DFT results

Calculations on CuPtNi2Al2 (Amm2) (uniaxial strain ∥ [001]: +0.8%) with EAM (force field) yield an energy relative to the unstrained cell of 0.179 meV/atom and a uniaxial stress, positive in tension of 0.559 GPa.
With r²SCAN, we obtain for Ca5GaSi2 (I4/mcm) a field gradient Vzz (Si) of -2.46 ×10²¹ V/m² and a field gradient's asymmetry (Si) of 0.81.